Simulation summary

Task: estimate the r²SCAN+rVV10 result for KPdPS₄ (P4₂/mnm, #136) (at T = 300 K).
Answer: median velocity of phonons carrying heat along the worst-conducting direction 1.1 km/s and median relaxation time of heat-carrying phonons along the lowest-κ direction 9.5 ps

Task: estimate the r²SCAN+rVV10 result for Sr3MnAs3 (Pnma) (at 300 K).
Answer: median velocity of phonons carrying heat along the worst-conducting direction 1.2 km/s and median relaxation time of heat-carrying phonons along the lowest-κ direction 7.6 ps